Simulation summary

1. Ba₃Ga₂Sb₄ in C2/m: HSE06 with spin–orbit coupling intrinsic thermopower at 600 K -4 μV K⁻¹
2. Cu₂RbTaTe₄ in Ama2: HSE06 with spin–orbit coupling intrinsic thermopower at 900 K 486 μV K⁻¹
3. AgBiZrS4 in Imma: r2SCAN with spin–orbit coupling (remark: The undoped crystal's own electrons and holes change the coefficient by 10 μV/K or more up to 10¹⁸ per cm³ at 900 K, and the second set's often at heavier doping and lower temperature too. Those values hang on the gap, and on giving electrons and holes the same relaxation time. r2SCAN usually makes a gap too narrow. HSE06 gives these bands a gap of 1.32 eV) Seebeck tensor component Saa at 600 K without doping -247 μV K⁻¹, Seebeck tensor component Saa at 900 K without doping -228 μV K⁻¹, intrinsic Seebeck coefficient along the b axis at 600 K -273 μV K⁻¹, intrinsic Seebeck coefficient along the b axis at 900 K -182 μV K⁻¹, undoped thermopower at 600 K with ∇T along c 727 μV K⁻¹, undoped thermopower at 900 K with ∇T along c 595 μV K⁻¹
4. Sb4Te3Se3 in Cm: r2SCAN with spin–orbit coupling (remark: The undoped crystal's own electrons and holes change the coefficient by 10 μV/K or more up to 10¹⁸ per cm³ at 300 K, up to 10¹⁹ at 600 K and up to 10²⁰ at 900 K, and the second set's often at heavier doping and lower temperature too. Those values hang on the gap, and on giving electrons and holes the same relaxation time. r2SCAN usually makes a gap too narrow. HSE06 gives these bands a gap of 0.06 eV) Seebeck coefficient S of the undoped material in its most conductive direction at 300 K -14 μV K⁻¹, Seebeck coefficient S of the undoped material in its most conductive direction at 600 K 8 μV K⁻¹, Seebeck coefficient S of the undoped material in its most conductive direction at 900 K 9 μV K⁻¹, thermopower S at 300 K (undoped, direction of second-highest electrical conductivity) -28 μV K⁻¹, thermopower S at 600 K (undoped, direction of second-highest electrical conductivity) -3 μV K⁻¹, thermopower S at 900 K (undoped, direction of second-highest electrical conductivity) 3 μV K⁻¹
5. Br₁₀PdY₆ in P1̄: r2SCAN with spin–orbit coupling (remark: The undoped crystal's own electrons and holes change the coefficient by 10 μV/K or more up to 10¹⁹ per cm³ at 600 K and up to 10²⁰ at 900 K, and the second set's often at heavier doping and lower temperature too. Those values, of which some even have their sign reversed, hang on the gap, and on giving electrons and holes the same relaxation time. r2SCAN usually makes a gap too narrow. HSE06 gives these bands a gap of 0.72 eV) Seebeck coefficient S of the undoped material in its most conductive direction at 300 K -393 μV K⁻¹, Seebeck coefficient S of the undoped material in its most conductive direction at 600 K -228 μV K⁻¹, Seebeck coefficient S of the undoped material in its most conductive direction at 900 K -225 μV K⁻¹, thermopower S at 300 K (undoped, direction of second-highest electrical conductivity) -148 μV K⁻¹, thermopower S at 600 K (undoped, direction of second-highest electrical conductivity) -221 μV K⁻¹, thermopower S at 900 K (undoped, direction of second-highest electrical conductivity) -210 μV K⁻¹
6. luzonite-type In₀.₇₅Ga₀.₂₅As in P4̄3m: HSE06 with spin–orbit coupling intrinsic thermopower at 300 K -654 μV K⁻¹, intrinsic thermopower at 600 K -314 μV K⁻¹, intrinsic thermopower at 900 K -203 μV K⁻¹
7. SrCaMgAsP in Cmc21: HSE06 with spin–orbit coupling intrinsic thermopower at 900 K -406 μV K⁻¹
8. SrAg2SnS4 in I222: HSE06 with spin–orbit coupling intrinsic thermopower at 600 K -168 μV K⁻¹, intrinsic thermopower at 900 K -103 μV K⁻¹
9. Bi3ScSe6 in P21/m: HSE06 with spin–orbit coupling Seebeck coefficient S of the undoped material in its most conductive direction at 300 K -818 μV K⁻¹, Seebeck coefficient S of the undoped material in its most conductive direction at 600 K -487 μV K⁻¹, Seebeck coefficient S of the undoped material in its most conductive direction at 900 K -358 μV K⁻¹, thermopower S at 300 K (undoped, direction of second-highest electrical conductivity) 543 μV K⁻¹, thermopower S at 600 K (undoped, direction of second-highest electrical conductivity) -70 μV K⁻¹, thermopower S at 900 K (undoped, direction of second-highest electrical conductivity) -5 μV K⁻¹
10. As₂BK₃ in C2/c: r2SCAN with spin–orbit coupling intrinsic thermopower at 900 K -528 μV K⁻¹
11. In₂SiTe₆ in C2/c: HSE06 with spin–orbit coupling intrinsic thermopower at 600 K -540 μV K⁻¹, intrinsic thermopower at 900 K -364 μV K⁻¹
12. beryllium diphosphide in P2₁/c: r2SCAN with spin–orbit coupling Seebeck coefficient S of the undoped material in its most conductive direction at 600 K 47 μV K⁻¹, thermopower S at 600 K (undoped, direction of second-highest electrical conductivity) 186 μV K⁻¹, thermopower S at 900 K (undoped, direction of second-highest electrical conductivity) 158 μV K⁻¹, intrinsic Seebeck coefficient along the least conductive principal axis at 600 K -440 μV K⁻¹, intrinsic Seebeck coefficient along the least conductive principal axis at 900 K -285 μV K⁻¹